Calculated properties

Li₃Br₃(ClO₂)₂ (space group P2) by derived from perturbation theory for the dielectric response (r2SCAN) => birefringence in the layer plane 0.413